DFT results

## CoCu2SiS4 (#7)
DFT-r2SCAN results
remark: not the ground state
conventional cell volume (16 atoms): 281.9 Å³
volume per atom: 17.62 Å³

## NiAs-type BiRh
DFT-PBE results
unit cell volume (Z = 2): 86.39 Å³

## Ga3Pt4ErSr2 (#115)
DFT-PBEsol results
cell volume V (10 atoms): 205.8 Å³
volume per atom: 20.58 Å³

## RuTi2O6 (#136)
r2SCAN+U results
unit cell volume (Z = 2): 190.4 Å³